[r2SCAN+rVV10] Ni(BrO4)2·6H2O (P-3): saturation magnetization = 0.090 T
[r2SCAN meta-GGA] RuAl12 (Im-3): ε_2 at 0.5 eV excluding the intraband (Drude) term = 63, ε_2 at 0.75 eV excluding the intraband (Drude) term = 53, ε_2 at 1 eV excluding the intraband (Drude) term = 60, ε_2 at 1.25 eV excluding the intraband (Drude) term = 70, ε_2 at 1.5 eV excluding the intraband (Drude) term = 57, ε_2 at 2 eV excluding the intraband (Drude) term = 46
[r2SCAN meta-GGA] SrIrPdGaSn (P4/nmm): Sr 4d partial density of states at the Fermi level per eV per Sr atom = 0.39, Ir 5d partial density of states at the Fermi level per eV per Ir atom = 0.55, Pd 4d partial density of states at the Fermi level per eV per Pd atom = 0.28, Ga 4s partial density of states at the Fermi level per eV per Ga atom = 0.072, Ga 4p partial density of states at the Fermi level per eV per Ga atom = 0.46, Sn 5s partial density of states at the Fermi level per eV per Sn atom = 0.045
[r2SCAN+rVV10] Ca2PtAl (R3m): ⟨V_Bader⟩(Ca) = 24.9 Å³, ⟨V_Bader⟩(Pt) = 49.6 Å³, ⟨V_Bader⟩(Al) = 16.4 Å³
[HSE06 hybrid DFT] LuTi2InC (P4/mmm), at the lattice parameters of ScTi2InC: lowest zone-centre optic mode frequency (negative when imaginary) = 120.0 cm^-1
[r2SCAN+U] CaNiFeO(PO4)2 (Pnma): ⟨V_Bader⟩(Ca) = 12.2 Å³, ⟨V_Bader⟩(Ni) = 8.8 Å³, ⟨V_Bader⟩(Fe) = 7.2 Å³, ⟨V_Bader⟩(P) = 2.8 Å³, ⟨V_Bader⟩(O) = 14.5 Å³
[r2SCAN with HSE06 band edges] Li2GeF6 (P42/mnm), Ga on Ge's site, in the growth that favours it most (remark: further charges may be stable): defect formation enthalpy with the Fermi energy at midgap = -0.65 eV
[DFT (PBEsol)] NaScTe2 (P6_3/mmc): density = 4.714 g/cm3, mean distance to the closest neighbouring atom = 2.991 Å, lattice constant a = 4.161 Å, c = 15.18 Å, ⟨d⟩ from the Na site to its 6 NNs = 3.222 Å